Simulation summary

crystal  symmetry  theory  remark  ΔE relative to the Cm configuration [meV/atom]
orthorhombic WNbTaHfSi2  Ama2, no. 40  DFT-HSE06  doubtful: it includes the strain energy of another functional's geometry  0.442